{"compound": "Sc₆S₂OSe₆", "space_group": "#44", "system": "-2.4% isotropic strain within the (001) plane", "method": "HSE06 hybrid DFT", "maximum first-shell bond length around scandium [angstrom]": 2.594, "out-of-plane strain normal to (001) [%]": 3.156}